Computed values

Pt1 Ta1 (Cmcm), +3% biaxial strain in the (010) plane by r2SCAN meta-GGA -> maximum distance from Ta to its first-shell neighbors 2.886 angstrom, εzz (z normal to the (010) plane) -2.341 %